DFT results

Calculations on the WSeTe/PdSe$_{2}$ vdW heterojunction with r²SCAN+rVV10 with HSE06 band edges (remark: this method failed a lab check: barrier for holes) yield a valence band offset E$_{v}$(bottom layer) − E$_{v}$(top layer) of -1.18 eV. Calculations on the WSTe/WS$_{2}$ vdW heterojunction with r²SCAN+rVV10 with HSE06 band edges (remark: this method failed a lab check: barrier for holes) yield a valence band offset E$_{v}$(bottom layer) − E$_{v}$(top layer) of -1.172 eV. With r²SCAN+rVV10 with HSE06 band edges, we obtain for the PtO$_{2}$/TeO$_{2}$ vdW heterojunction (remark: this method failed a lab check: barrier for holes) a valence band offset E$_{v}$(bottom layer) − E$_{v}$(top layer) of 1.52 eV. With r²SCAN+rVV10 with HSE06 band edges, we obtain for the GaTe/BiOBr vdW heterojunction (remark: this method failed a lab check: barrier for holes) a valence band offset E$_{v}$(bottom layer) − E$_{v}$(top layer) of -2.289 eV.